W3MoSe4Te4 (Pm) was studied in r2SCAN+D3(BJ), where its distance from tungsten to the closest atom in its first coordination shell equals 2.509 Å and its longest W–X distance (X = first-shell neighbor) equals 2.893 Å.